First-principles data

1. TiH2 in contact with SiGe(110): r²SCAN with HSE06 band edges (remark: this method failed its lab check) electron Schottky barrier 0.55 eV, hole Schottky barrier 0.48 eV